## MgLaCuAsP (Cm)
PET-MAD-S 1.6 (machine-learned potential) results
unit-cell volume (Z = 6): 644.1 Å³

## Au3 Y1 (No. 59)
r2SCAN+rVV10 results
volume of the conventional unit cell: 155.8 Å³
number of formula units Z: 2
volume per atom: 19.47 Å³

## Ge1 Si4 Sn1 (No. 156)
HSE06 hybrid DFT results
conventional cell volume (12 atoms): 273.0 Å³
volume per atom: 22.75 Å³

## Fe1 O2 Sr1 (No. 123)
SevenNet-l3i5 (machine-learned potential) results
unit cell volume: 57.71 Å³
number of atoms in the cell: 4
volume per atom: 14.43 Å³

## rubidium tetrachloroaurate(III) (No. 15)
PBE0 results
unit cell volume: 765.8 Å³
number of formula units Z: 4

## Ag2 Au3 In1 (No. 187)
rev-vdW-DF2 results
volume of the conventional unit cell: 109.9 Å³
number of atoms in the cell: 6

## Ba2 O6 Sn1 Zr1 (No. 123)
SevenNet-l3i5 (machine-learned potential) results
volume of the conventional unit cell: 150.2 Å³
number of atoms in the cell: 10

## Bi3 Nb1 O7 (No. 20)
HSE06 hybrid DFT results
unit cell volume (Z = 4): 651.2 Å³

## Ag2 Cd3 Se6 Si1 (No. 9)
r2SCAN+rVV10 results
cell volume V (48 atoms): 1197 Å³
volume per atom: 24.93 Å³

## Ag1 Ga1 W1 (No. 129)
DFT (PBEsol) results
volume of the conventional unit cell: 94.79 Å³
number of formula units Z: 2

## LuCd4O(BO3)3 (Cm)
HSE06 hybrid DFT results
volume of the unit cell: 425.5 Å³
number of atoms in the cell: 36

## double perovskite Ba2YSbO6 (Fm-3m)
DFT (PBEsol) results
cell volume V (40 atoms): 592.0 Å³

## zincblende mercury(II) selenide
PBEsol+D3 results
unit cell volume: 224.1 Å³
number of formula units Z: 4

## C7 Si1 (No. 215)
GFN1-xTB (tight binding) results
volume of the unit cell: 55.69 Å³
number of formula units Z: 1
volume per atom: 6.961 Å³

## Cu2 V3 (No. 139)
r2SCAN meta-GGA results
volume of the conventional unit cell (10 atoms): 125.4 Å³

## Al5 Lu6 Zn1 (No. 65)
r2SCAN meta-GGA results
unit cell volume: 511.0 Å³
number of formula units Z: 2